According to r²SCAN, Pt8Ga2As (P4/mmm) has a mean atoms-in-molecules (AIM) charge on Pt of -0.31 e, a mean atoms-in-molecules (AIM) charge on Ga of 1.02 e and a mean atoms-in-molecules (AIM) charge on As of 0.40 e.
According to r²SCAN, tetragonal V3WFe2 (No. 123) has a mean atoms-in-molecules (AIM) charge on V of 0.77 e, a mean atoms-in-molecules (AIM) charge on W of -0.82 e and a mean atoms-in-molecules (AIM) charge on Fe of -0.74 e.
According to r²SCAN, orthorhombic Hf2Co3 (No. 64) has a mean atoms-in-molecules (AIM) charge on Hf of 1.46 e and a mean atoms-in-molecules (AIM) charge on Co of -0.97 e.
At the r²SCAN level, hexagonal Ho5Ga3 (No. 193) shows a mean atoms-in-molecules (AIM) charge on Ho of 1.27 e and a mean atoms-in-molecules (AIM) charge on Ga of -2.12 e.
According to r²SCAN, monoclinic La3Fe2Si4 (No. 12) has a mean atoms-in-molecules (AIM) charge on La of 1.37 e, a mean atoms-in-molecules (AIM) charge on Fe of -0.17 e and a mean atoms-in-molecules (AIM) charge on Si of -0.94 e.
According to r²SCAN, hexagonal cesium lead carbonate fluoride (CsPb(CO3)F) (No. 187) has a mean atoms-in-molecules (AIM) charge on Cs of 0.91 e, a mean atoms-in-molecules (AIM) charge on Pb of 1.51 e, a mean atoms-in-molecules (AIM) charge on C of 2.32 e, a mean atoms-in-molecules (AIM) charge on O of -1.30 e and a mean atoms-in-molecules (AIM) charge on F of -0.83 e.
At the r²SCAN+rVV10 level, rhombohedral Tl3La3HfSe8 (No. 166) shows a mean atoms-in-molecules (AIM) charge on Tl of 0.58 e, a mean atoms-in-molecules (AIM) charge on La of 1.83 e, a mean atoms-in-molecules (AIM) charge on Hf of 2.12 e and a mean atoms-in-molecules (AIM) charge on Se of -1.17 e.
According to r²SCAN+rVV10, chalcopyrite silver gallium telluride has a mean atoms-in-molecules (AIM) charge on Ag of 0.14 e, a mean atoms-in-molecules (AIM) charge on Ga of 0.71 e and a mean atoms-in-molecules (AIM) charge on Te of -0.43 e.
At the r²SCAN level, monoclinic Na2SrCeO4 (No. 10) shows a mean atoms-in-molecules (AIM) charge on Na of 0.87 e, a mean atoms-in-molecules (AIM) charge on Sr of 1.54 e, a mean atoms-in-molecules (AIM) charge on Ce of 2.24 e and a mean atoms-in-molecules (AIM) charge on O of -1.38 e.
According to r²SCAN, tetragonal KMgH2F (No. 123) has a mean atoms-in-molecules (AIM) charge on K of 0.82 e, a mean atoms-in-molecules (AIM) charge on Mg of 1.71 e, a mean atoms-in-molecules (AIM) charge on H of -0.80 e and a mean atoms-in-molecules (AIM) charge on F of -0.93 e.
According to r²SCAN, tetragonal Y2CoAl4Si2 (No. 139) has a mean atoms-in-molecules (AIM) charge on Y of 1.53 e, a mean atoms-in-molecules (AIM) charge on Co of -4.47 e, a mean atoms-in-molecules (AIM) charge on Al of 1.54 e and a mean atoms-in-molecules (AIM) charge on Si of -2.37 e.
At the r²SCAN+rVV10 level, tetragonal AgMg2GaTe4 (No. 121) shows a mean atoms-in-molecules (AIM) charge on Ag of 0.16 e, a mean atoms-in-molecules (AIM) charge on Mg of 1.60 e, a mean atoms-in-molecules (AIM) charge on Ga of 0.75 e and a mean atoms-in-molecules (AIM) charge on Te of -1.03 e.
According to r²SCAN, orthorhombic La2HfZrPt2 (No. 72) has a mean atoms-in-molecules (AIM) charge on La of 1.20 e, a mean atoms-in-molecules (AIM) charge on Hf of 1.53 e, a mean atoms-in-molecules (AIM) charge on Zr of 1.50 e and a mean atoms-in-molecules (AIM) charge on Pt of -2.72 e.
At the r²SCAN level, monoclinic V8WMo4 (No. 8) shows a mean atoms-in-molecules (AIM) charge on V of 0.38 e, a mean atoms-in-molecules (AIM) charge on W of -0.71 e and a mean atoms-in-molecules (AIM) charge on Mo of -0.58 e.
At the r²SCAN+rVV10 level, C14H14N4O6 (P-1) shows a mean atoms-in-molecules (AIM) charge on C of 0.62 e, a mean atoms-in-molecules (AIM) charge on H of 0.31 e, a mean atoms-in-molecules (AIM) charge on O of -1.26 e and a mean atoms-in-molecules (AIM) charge on N of -1.37 e.
At the r²SCAN level, monoclinic LiGeVO5 (No. 11) shows a mean atoms-in-molecules (AIM) charge on Li of 0.91 e, a mean atoms-in-molecules (AIM) charge on Ge of 2.50 e, a mean atoms-in-molecules (AIM) charge on V of 2.34 e and a mean atoms-in-molecules (AIM) charge on O of -1.15 e.
At the r²SCAN level, monoclinic AlAs3O9 (No. 9) shows a mean atoms-in-molecules (AIM) charge on Al of 2.62 e, a mean atoms-in-molecules (AIM) charge on As of 2.91 e and a mean atoms-in-molecules (AIM) charge on O of -1.26 e.
At the r²SCAN level, HfIr3Al2 (P4/mmm) shows a mean atoms-in-molecules (AIM) charge on Hf of 1.73 e, a mean atoms-in-molecules (AIM) charge on Ir of -2.08 e and a mean atoms-in-molecules (AIM) charge on Al of 2.25 e.
According to r²SCAN, monoclinic Pd6ZnAl3 (No. 11) has a mean atoms-in-molecules (AIM) charge on Pd of -0.99 e, a mean atoms-in-molecules (AIM) charge on Zn of 0.45 e and a mean atoms-in-molecules (AIM) charge on Al of 1.83 e.
According to r²SCAN, hexagonal SmNiIn (No. 189) has a mean atoms-in-molecules (AIM) charge on Sm of 1.38 e, a mean atoms-in-molecules (AIM) charge on Ni of -1.02 e and a mean atoms-in-molecules (AIM) charge on In of -0.36 e.
According to r²SCAN, monoclinic Sr2SnIrO6 (No. 14) has a mean atoms-in-molecules (AIM) charge on Sr of 1.62 e, a mean atoms-in-molecules (AIM) charge on Sn of 2.56 e, a mean atoms-in-molecules (AIM) charge on Ir of 1.78 e and a mean atoms-in-molecules (AIM) charge on O of -1.26 e.
According to r²SCAN, hexagonal Ba2Zn2SnSi (No. 187) has a mean atoms-in-molecules (AIM) charge on Ba of 1.27 e, a mean atoms-in-molecules (AIM) charge on Zn of -0.19 e, a mean atoms-in-molecules (AIM) charge on Sn of -0.98 e and a mean atoms-in-molecules (AIM) charge on Si of -1.19 e.
At the r²SCAN+U level, tetragonal CuMnSbO6 (No. 102) shows a mean atoms-in-molecules (AIM) charge on Cu of 1.53 e, a mean atoms-in-molecules (AIM) charge on Mn of 2.07 e, a mean atoms-in-molecules (AIM) charge on Sb of 3.10 e and a mean atoms-in-molecules (AIM) charge on O of -1.12 e.
According to r²SCAN, cubic ScPdAuSn (No. 216) has a mean atoms-in-molecules (AIM) charge on Sc of 1.63 e, a mean atoms-in-molecules (AIM) charge on Pd of -0.85 e, a mean atoms-in-molecules (AIM) charge on Au of -1.10 e and a mean atoms-in-molecules (AIM) charge on Sn of 0.32 e.
At the r²SCAN level, tetragonal AgCuIn10S16 (No. 115) shows a mean atoms-in-molecules (AIM) charge on Ag of 0.46 e, a mean atoms-in-molecules (AIM) charge on Cu of 0.58 e, a mean atoms-in-molecules (AIM) charge on In of 1.44 e and a mean atoms-in-molecules (AIM) charge on S of -0.96 e.
At the r²SCAN level, orthorhombic CuZn4Al (No. 69) shows a mean atoms-in-molecules (AIM) charge on Cu of -1.15 e, a mean atoms-in-molecules (AIM) charge on Zn of -0.05 e and a mean atoms-in-molecules (AIM) charge on Al of 1.36 e.
At the r²SCAN level, tetragonal SmBi2O4Br (No. 123) shows a mean atoms-in-molecules (AIM) charge on Sm of 2.25 e, a mean atoms-in-molecules (AIM) charge on Bi of 1.87 e, a mean atoms-in-molecules (AIM) charge on O of -1.31 e and a mean atoms-in-molecules (AIM) charge on Br of -0.72 e.
At the r²SCAN level, cubic AgCo2Te4 (No. 227) shows a mean atoms-in-molecules (AIM) charge on Ag of 0.05 e, a mean atoms-in-molecules (AIM) charge on Co of 0.18 e and a mean atoms-in-molecules (AIM) charge on Te of -0.10 e.
At the r²SCAN level, tetragonal Ba4MgIn3 (No. 123) shows a mean atoms-in-molecules (AIM) charge on Ba of 1.09 e, a mean atoms-in-molecules (AIM) charge on Mg of -0.49 e and a mean atoms-in-molecules (AIM) charge on In of -1.28 e.
At the r²SCAN level, orthorhombic Cu2Ge (No. 62) shows a mean atoms-in-molecules (AIM) charge on Cu of 0.04 e and a mean atoms-in-molecules (AIM) charge on Ge of -0.09 e.
At the r²SCAN level, Zr4In2CO (P-3m1) shows a mean atoms-in-molecules (AIM) charge on Zr of 1.41 e, a mean atoms-in-molecules (AIM) charge on In of -0.94 e, a mean atoms-in-molecules (AIM) charge on C of -2.22 e and a mean atoms-in-molecules (AIM) charge on O of -1.54 e.
At the r²SCAN level, orthorhombic Sc3AgC (No. 74) shows a mean atoms-in-molecules (AIM) charge on Sc of 1.57 e, a mean atoms-in-molecules (AIM) charge on Ag of -2.31 e and a mean atoms-in-molecules (AIM) charge on C of -2.38 e.